Task: estimate the r²SCAN result for tetragonal LiCa2FeN2 (space group I-42m, No. 121).
Answer: crystallographic density D_x 3.03 g/cm³, E_hull (compound itself excluded from the hull) 16 meV/atom and cohesion energy 4.08 eV/atom

Q: What does r²SCAN give for orthorhombic ordered VSe0.25S0.75 (space group Pmm2, No. 25)?
A: The crystallographic density D_x is 4.81 g/cm³, the E_hull (compound itself excluded from the hull) is 13 meV/atom and the cohesion energy is 5.00 eV/atom.

Q: What does r2SCAN+rVV10 give for NaAg2TaTe4 (space group P-42m)?
A: The crystallographic density D_x is 5.14 g/cm³, the E_hull (compound itself excluded from the hull) is 67 meV/atom and the cohesion energy is 3.58 eV/atom.

Task: estimate the r2SCAN+rVV10 result for monoclinic Cs2BiSbSe4 (space group P2_1, No. 4).
Answer: crystallographic density D_x 5.28 g/cm³, E_hull (compound itself excluded from the hull) 20 meV/atom and cohesion energy 3.08 eV/atom

Task: estimate the r²SCAN result for cubic GeI2 (space group Fd-3m, No. 227).
Answer: crystallographic density D_x 4.84 g/cm³, E_hull (compound itself excluded from the hull) -13 meV/atom and cohesion energy 2.44 eV/atom
In the lab, GeI2 (P-3m1) shows a cohesive energy of 2.31 eV per atom (heats of formation).

Task: estimate the r2SCAN+rVV10 result for triclinic Cd2AlCl5 (space group P1, No. 1).
Answer: crystallographic density D_x 3.37 g/cm³ and cohesion energy 3.03 eV/atom

Q: What does r2SCAN+rVV10 give for orthorhombic KHgBi (space group Pnma, No. 62)?
A: The crystallographic density D_x is 7.80 g/cm³, the E_hull (compound itself excluded from the hull) is -13 meV/atom, the cohesion energy is 1.77 eV/atom and the N(E_F) is 0.035 per eV per atom.

Q: What does PBE give for orthorhombic CsNbB2O6 (space group Pmn2_1, No. 31)?
A: The crystallographic density D_x is 3.71 g/cm³, the E_hull (compound itself excluded from the hull) is -18 meV/atom and the cohesion energy is 6.42 eV/atom.

Task: estimate the r²SCAN result for orthorhombic K2NaFeO3 (space group Cmme, No. 67).
Answer: crystallographic density D_x 3.02 g/cm³, E_hull (compound itself excluded from the hull) -10 meV/atom and cohesion energy 3.95 eV/atom

Task: estimate the r2SCAN+rVV10 result for Li2CoS2 (space group P42/nmc).
Answer: crystallographic density D_x 2.79 g/cm³, E_hull (compound itself excluded from the hull) 119 meV/atom and cohesion energy 3.86 eV/atom

Q: What does r²SCAN give for cubic VCrNiGa (space group F-43m, No. 216)?
A: The crystallographic density D_x is 7.54 g/cm³, the cohesion energy is 4.06 eV/atom and the N(E_F) is 0.32 per eV per atom.

Q: What does r²SCAN give for trigonal Sc2N (space group P-3m1, No. 164)?
A: The crystallographic density D_x is 3.57 g/cm³, the E_hull (compound itself excluded from the hull) is 50 meV/atom, the cohesion energy is 5.70 eV/atom and the N(E_F) is 0.44 per eV per atom.

Q: What does r2SCAN+rVV10 give for rhombohedral Ag2PtCl6 (space group R-3, No. 148)?
A: The crystallographic density D_x is 5.20 g/cm³, the E_hull (compound itself excluded from the hull) is -64 meV/atom and the cohesion energy is 2.95 eV/atom.

Q: What does r2SCAN+rVV10 give for CsTlCdCl4 (space group P21/m)?
A: The crystallographic density D_x is 4.40 g/cm³, the E_hull (compound itself excluded from the hull) is 79 meV/atom and the cohesion energy is 2.99 eV/atom.

Q: What does r2SCAN+rVV10 give for orthorhombic Li2MgCl4 (space group Imma, No. 74)?
A: The crystallographic density D_x is 2.16 g/cm³, the E_hull (compound itself excluded from the hull) is -1 meV/atom and the cohesion energy is 3.64 eV/atom.

Task: estimate the r²SCAN result for tetragonal NaMg2CdIn2 (space group P4/mmm, No. 123).
Answer: crystallographic density D_x 4.94 g/cm³, E_hull (compound itself excluded from the hull) 21 meV/atom, cohesion energy 1.88 eV/atom and N(E_F) 0.36 per eV per atom

Task: estimate the r2SCAN+U result for NiFe3O5F (space group P21/c).
Answer: crystallographic density D_x 5.27 g/cm³ and E_hull (compound itself excluded from the hull) 29 meV/atom

Task: estimate the r²SCAN result for monoclinic Na6Ni3O10 (space group C2/m, No. 12).
Answer: crystallographic density D_x 3.82 g/cm³, E_hull (compound itself excluded from the hull) 95 meV/atom, cohesion energy 3.78 eV/atom and N(E_F) 0.21 per eV per atom

Task: estimate the r²SCAN result for monoclinic LuPa2Sc2Pt5 (space group P2_1/m, No. 11).
Answer: crystallographic density D_x 13.79 g/cm³, E_hull (compound itself excluded from the hull) -10 meV/atom, cohesion energy 6.59 eV/atom and N(E_F) 0.69 per eV per atom

Q: What does r²SCAN give for CuMoO4 (space group P-1)?
A: The crystallographic density D_x is 3.85 g/cm³, the E_hull (compound itself excluded from the hull) is 27 meV/atom and the cohesion energy is 5.10 eV/atom.

Q: What does r²SCAN give for CrBO3 (space group R-3c)?
A: The crystallographic density D_x is 4.25 g/cm³, the E_hull (compound itself excluded from the hull) is -35 meV/atom and the cohesion energy is 6.16 eV/atom.

Q: What does r²SCAN give for hexagonal Ta4BeB7 (space group P-6m2, No. 187)?
A: The crystallographic density D_x is 12.07 g/cm³, the E_hull (compound itself excluded from the hull) is 32 meV/atom, the cohesion energy is 7.29 eV/atom and the N(E_F) is 0.22 per eV per atom.

Q: What does PBE give for triclinic Ga5As3Te3 (space group P1, No. 1)?
A: The crystallographic density D_x is 5.26 g/cm³, the E_hull (compound itself excluded from the hull) is 20 meV/atom and the cohesion energy is 2.98 eV/atom.

Q: What does r²SCAN give for hexagonal Li2Ni3Si (space group P6_3/mmc, No. 194)?
A: The crystallographic density D_x is 5.04 g/cm³, the E_hull (compound itself excluded from the hull) is 55 meV/atom, the cohesion energy is 3.90 eV/atom and the N(E_F) is 0.52 per eV per atom.